Computed values

SnF4 (tin(IV) fluoride) (#15); GGA-PBE; volume of the conventional unit cell (Z = 8): 966.4 Å³; volume per atom: 24.16 Å³
Ba3Y2Si3O12 (#230); r²SCAN; cell volume: 2307 Å³; number of formula units Z: 8
Hf2TaWSi2 (#115); AM05; unit cell volume: 101.0 Å³; number of formula units Z: 1
Sc3Ti2N4 (#12); HSE06; cell volume: 210.0 Å³; number of atoms in the cell: 18
LiSr2(CN2)Br3 (#227); r²SCAN; unit-cell volume: 3132 Å³; number of formula units Z: 16
Rb4ZnGa12Sb4P6 (#217); r²SCAN; cell volume V: 1289 Å³; number of formula units Z: 2
Nb2SiC (P4/mmm); PET-OMAD-S (machine-learned potential); unit cell volume: 55.35 Å³; number of atoms in the cell: 4
ZrNbO4 (C2/m); HSE06; cell volume (Z = 4): 282.0 Å³
In3B4P6As (#160); PET-OMat-S (machine-learned potential); unit cell volume (hexagonal axes): 734.3 Å³; number of atoms in the cell: 42
Cs2KMnF6 (I4/mmm); r2SCAN+rVV10; cell volume (Z = 2): 359.8 Å³; volume per atom: 17.99 Å³
LaYSiSe (#160); PET-MAD-S 1.6 (machine-learned potential); cell volume (hexagonal axes, Z = 3): 329.8 Å³
CdAl4O7 (#15); r²SCAN; conventional cell volume (48 atoms): 584.2 Å³
Sr2MgI6 (#12); vdW-DF3-opt1; unit cell volume (Z = 2): 732.8 Å³
RuGa2 (#123); r²SCAN; conventional cell volume: 50.13 Å³; number of atoms in the cell: 3
CsSnClI2 (#47); PET-OMat-S (machine-learned potential); volume of the unit cell: 220.4 Å³; number of atoms in the cell: 5
Ga3AlN4 (#6); PET-OMat-S (machine-learned potential); conventional cell volume (8 atoms): 91.72 Å³; volume per atom: 11.47 Å³